First-principles data

crystalline Ti3ZrC4 gate electrode on a-ZrO2, with 4.5 interfacial O atoms per nm² by r²SCAN (remark: a learned potential made the glass) -> electrode work function (WF) after interface cleavage 4.810 eV
Ba7SrAu3 (Cm) by r2SCAN+rVV10 -> theoretical density 4.87 g/cc
RuSc2Mg3 (P4/mmm, No. 123), lithium-for-magnesium substitution (next to 12 Mg), 1 out of 27 by HSE06 -> energy of substitution -0.08 eV
Mo3V2Ta2 (C2/m, No. 12) by r²SCAN (remark: metallic, and in good metals electrons carry most of the heat) -> Pugh's ratio B/G 3.42, longitudinal sound velocity 5.25 km/s, transverse speed of sound 2.41 km/s, average sound velocity 2.71 km/s, characteristic Debye temperature Θ 324 K, κL,min 0.90 W m-1 K-1